DFT results

| crystal | space group | method | result |
|---|---|---|---|
| Li3Al2 | R-3m | PET-OMat-S (machine-learned potential) | volume of the unit cell (hexagonal axes) 241.5 Å³; number of atoms in the cell 15 |
| KGdS2 | R-3m | r²SCAN | unit cell volume (hexagonal axes) 317.9 Å³; number of formula units Z 3; volume per atom 26.50 Å³ |
| Sc2C | Fd-3m | r²SCAN | conventional cell volume (48 atoms) 848.2 Å³ |
| Rb2AgInBr6 | P21/c | r2SCAN+rVV10 | unit-cell volume (Z = 2) 630.0 Å³; volume per atom 31.50 Å³ |
| BiFeO3 | Cm | r2SCAN+U | unit cell volume 272.0 Å³; number of formula units Z 4 |
| NaLiRe2O8 | C2 | r²SCAN | unit cell volume (24 atoms) 326.6 Å³ |
| V2Ni | Fmmm | r2SCAN+rVV10 | volume of the conventional unit cell 144.4 Å³; number of atoms in the cell 12 |
| Hf2AlN MAX phase | - | PBEsol | unit-cell volume 123.3 Å³; number of formula units Z 2; volume per atom 15.41 Å³ |